Simulation summary

[r2SCAN] In9Ga2Bi (P4/mmm): unit cell volume = 307.6 Å³, number of formula units Z = 1
[r2SCAN] Sn₅O₉ (No. 10): conventional cell volume = 736.4 Å³, number of atoms in the cell = 56
[r2SCAN+SOC] PbZrO₃ (No. 38): unit-cell volume (10 atoms) = 146.9 Å³
[HSE06] Bi₂O₂S (No. 69): cell volume V (Z = 4) = 350.0 Å³
[HSE06] B₆NP₅ (No. 156): cell volume V = 127.4 Å³, number of atoms in the cell = 12, volume per atom = 10.62 Å³
[r2SCAN] YGeNO₂ (No. 24): unit cell volume (20 atoms) = 217.1 Å³, volume per atom = 10.86 Å³
[PBE] Ba2CoWO6 (Fm-3m): unit cell volume = 542.0 Å³, number of atoms in the cell = 40, volume per atom = 13.55 Å³
[EAM (force field)] FeCo₂Pt (No. 25): volume of the unit cell (4 atoms) = 46.40 Å³, volume per atom = 11.60 Å³
[PBEsol] ZnCdTiSnO₆ (No. 146): volume of the unit cell (hexagonal axes, Z = 3) = 347.0 Å³
[r2SCAN] NiCrSbO₆ (No. 12): volume of the unit cell (Z = 4) = 366.5 Å³, volume per atom = 10.18 Å³
[WC] BaCdSn (No. 194): unit cell volume (6 atoms) = 191.8 Å³, volume per atom = 31.97 Å³
[r2SCAN] NbRu5CuAl5 (I-4m2): cell volume (24 atoms) = 327.7 Å³, volume per atom = 13.65 Å³
[MS0] ZrPdSi (P-62m): volume of the unit cell = 146.7 Å³, number of formula units Z = 3, volume per atom = 16.31 Å³
[r2SCAN] Ru₄SeS₇ (No. 148): unit cell volume (hexagonal axes) = 1098 Å³, number of formula units Z = 6, volume per atom = 15.25 Å³
[LDA] Al₂PAs (No. 115): unit cell volume = 84.78 Å³, number of formula units Z = 1, volume per atom = 21.19 Å³
[PBEsol] VNb₂CN₂ (No. 139): cell volume V (Z = 2) = 121.6 Å³
[r2SCAN+rVV10] Cs3SbO3 (P63): unit-cell volume = 394.0 Å³, number of atoms in the cell = 14
[r2SCAN] Ag₂SbAlTe₄ (No. 5): conventional cell volume = 543.1 Å³, number of formula units Z = 2, volume per atom = 33.94 Å³
[r2SCAN] SrHgSiTe₄ (No. 23): volume of the unit cell (14 atoms) = 481.2 Å³
[r2SCAN] Co₂AlSi₂ (No. 164): unit cell volume = 60.10 Å³, number of atoms in the cell = 5
[SevenNet-0 (machine-learned potential)] PtAgCuAl (No. 131): conventional cell volume = 116.5 Å³, number of atoms in the cell = 8, volume per atom = 14.57 Å³
[PBEsol] anatase (TiO₂): unit cell volume = 136.0 Å³, number of atoms in the cell = 12
[PBEsol] pseudobrookite-type MgTi₂O₅: unit cell volume (Z = 4) = 362.0 Å³, volume per atom = 11.31 Å³
[PBEsol] BaPdRhGe₂ (No. 119): unit-cell volume = 209.9 Å³, number of formula units Z = 2, volume per atom = 20.99 Å³
[PET-MAD-S 1.6 (machine-learned potential)] InAg2Sb (P-6m2): unit cell volume = 92.65 Å³, number of atoms in the cell = 4, volume per atom = 23.16 Å³
[r2SCAN+rVV10] BaTlInAs₂ (No. 12): volume of the conventional unit cell (Z = 4) = 604.6 Å³
[BEEF-vdW] Zr6AgZn (Pm-3): unit-cell volume (Z = 1) = 170.4 Å³, volume per atom = 21.30 Å³
[r2SCAN+rVV10] GaGe2As (R3m): cell volume (hexagonal axes, Z = 6) = 542.6 Å³
[LDA] Cs₃TaSe₄ (No. 121): unit cell volume (16 atoms) = 735.5 Å³
[PBEsol] Pb₃Zr₂S₇ (No. 139): volume of the unit cell (Z = 2) = 587.5 Å³
[HSE06] RbPbCl₃ (No. 167): cell volume (hexagonal axes, 30 atoms) = 1047 Å³, volume per atom = 34.89 Å³
[PET-OMat-S (machine-learned potential)] KCaWNbO₆ (No. 216): unit cell volume = 532.7 Å³, number of atoms in the cell = 40, volume per atom = 13.32 Å³